Simulation summary

We ran r²SCAN on CaMgGeO4 olivine and found that its αV/3 at 300 K is 9.4 ppm/K, its average linear CTE (300–1000 K) is 11.0 ppm/K, its αL (full QHA, 300 K) is 9.7 ppm/K, its mean Gruneisen coefficient γ(300 K) is 1.16, its (∂P/∂T)_V at 300 K is 2.8 MPa/K and its volumetric expansion from zero-point vibrations relative to the static lattice is 0.88 % of volume.
When LaIr2 (space group Fd-3m) is calculated with r²SCAN, the αV/3 at 300 K is 8.6 ppm/K, the average linear CTE (300–1000 K) is 8.8 ppm/K, the αL (full QHA, 300 K) is 9.1 ppm/K, the electronic contribution to the thermal expansion coefficient is 0.1 ppm/K, the mean Gruneisen coefficient γ(300 K) is 2.20 and the (∂P/∂T)_V at 300 K is 4.7 MPa/K.